orthorhombic Ru3Al2B2 [Cmmm] was studied in DFT (r2SCAN), where its ρλ figure of merit along the worst transport axis equals 22.2 ×10⁻¹⁶ Ω m². tetragonal La4Sn2O [I4/mmm] was studied in DFT (r2SCAN), where its ρλ figure of merit along the worst transport axis equals 42.3 ×10⁻¹⁶ Ω m² and its spin polarisation of the current equals 39 %. Within DFT (r2SCAN), hexagonal Ta4C2SbAs [P-6m2] is found to have a ρλ figure of merit along the worst transport axis of 13.8 ×10⁻¹⁶ Ω m². tetragonal HfNb5Mo4 [P4/mmm] was studied in DFT (r2SCAN), where its ρλ figure of merit along the worst transport axis equals 16.2 ×10⁻¹⁶ Ω m². Within DFT (r2SCAN), monoclinic La6RuIr2 [P2_1/c] is found to have a ρλ figure of merit along the worst transport axis of 39.0 ×10⁻¹⁶ Ω m². Within DFT (r2SCAN), hexagonal CaNi3Zn2 [P6/mmm] is found to have a ρλ figure of merit along the worst transport axis of 17.7 ×10⁻¹⁶ Ω m². tetragonal NbCuGe [I4/mmm] was studied in DFT (r2SCAN), where its ρλ figure of merit along the worst transport axis equals 38.4 ×10⁻¹⁶ Ω m². Mg2Rh3Al9 [C2/c] was studied in DFT (r2SCAN), where its ρλ figure of merit along the worst transport axis equals 38.2 ×10⁻¹⁶ Ω m². Within DFT (r2SCAN), hexagonal TiRhPt [P6_3/mmc] is found to have a ρλ figure of merit along the worst transport axis of 20.0 ×10⁻¹⁶ Ω m². hexagonal Eu3Ni13B2 [P6/mmm] was studied in DFT (r2SCAN), where its ρλ figure of merit along the worst transport axis equals 18.1 ×10⁻¹⁶ Ω m² and its spin polarisation of the current equals -34 %. tetragonal LaIrPH [P4/nmm] was studied in DFT (r2SCAN), where its ρλ figure of merit along the worst transport axis equals 72.6 ×10⁻¹⁶ Ω m². Within DFT (r2SCAN), orthorhombic VCoP [Pnma] is found to have a ρλ figure of merit along the worst transport axis of 822 ×10⁻¹⁶ Ω m².